CaCo3SnGe [#187] / DFT-HSE06 / lowest zone-center optical phonon frequency (negative if imaginary) 27.55 1/cm